Formula & Symmetry & Case & Functional & Remark & Result \\
\hline
GaF3(01-12) [R-3c] deposited on CdCN2(01-12) [R-3m] & - & - & r2SCAN+rVV10 & - & interfacial work of separation 0.798 J/m2; smallest cross-interface atomic separation 2.01 Å; interface dipole (ID) 2.76 eV \\
CsK2F3 & P-3m1 & - & r²SCAN & without LO-TO splitting & highest-frequency Γ mode without LO–TO splitting 276 cm^-1 \\
Ti6In2CO & Fm-3m & - & r²SCAN & - & V/N 15.0 Å^3/atom \\
rhombohedral Rb2U3NpO12 & R-3m & - & r²SCAN & - & formation energy per atom -3.15 eV per atom \\
magnesite (magnesium carbonate) & R-3c & O-site F & HSE & - & transition level ε(+/0) measured from the VBM 4.22 eV; transition level ε(+/0) measured down from the CBM 2.94 eV; transition level ε(0/-) measured from the VBM 5.17 eV; transition level ε(0/-) measured down from the CBM 1.99 eV \\
alpha-quartz silicon dioxide & P3_221 & H interstitial defect next to a F interstitial defect & HSE & - & metastable transition level ε(0/-) measured from the VBM 7.77 eV; metastable transition level ε(0/-) measured down from the CBM 0.01 eV; metastable transition level ε(-/2-) measured from the VBM 5.29 eV; metastable transition level ε(-/2-) measured down from the CBM 2.50 eV \\
W(110) on a Ta-terminated tungsten carbide-type TaN(0001) substrate & - & - & r2SCAN+rVV10 & - & interfacial work of separation 6.88 J/m2; interfacial work of adhesion (bounded above by 2γ of the metal) 6.88 J/m2; angle of contact 41 °; vertical distance across the interface 2.38 Å \\
monoclinic Br2ICl & C2/m & biaxial ε_∥ = -3%, (001) plane & TPSSh & - & calculated minimum direct band gap 2.075 eV \\
tetragonal Zr3W2 & I4/mmm & lattice parameters set to Ta3W2 values & r²SCAN & - & frequency of the lowest Γ-point optical mode (negative values denote imaginary frequencies) 69.47 cm^-1 \\
triclinic SrCa2CuF8 & P-1 & - & HSE & - & calculated lowest direct bandgap 5.46 eV \\
TaSi2(0001) [P6_422] deposited on PdSi(101) [Pnma] & - & - & r2SCAN+rVV10 & - & interfacial work of separation 3.14 J/m2; smallest cross-interface atomic separation 2.35 Å; contact potential difference V_CPD -0.65 eV \\
MgPSe3/MoSi2N4 bilayer & - & - & r2SCAN+rVV10 with HSE06 band edges & this method failed a lab check: barrier for holes & band offset VBM(MoSi2N4) − VBM(MgPSe3) 0.595 eV \\